r2SCAN run on CoNiGe2Si2 in R3m finished: unit cell volume (hexagonal axes) = 247.6 Å³, number of formula units Z = 3
r2SCAN+rVV10 run on Cd2AsI in P3m1 finished: unit cell volume = 132.9 Å³, number of formula units Z = 1